Computed values

Q: What does DFT-r2SCAN give for hexagonal Ru9Rh [P-6m2]?
A: The cell volume (Z = 1) is 135.7 Å³.